| Formula | Theory | Cell volume V [Å³] | Number of formula units Z |
|---|---|---|---|
| zinc blende CdSe | DFT-PBEsol | 224.9 | 4 |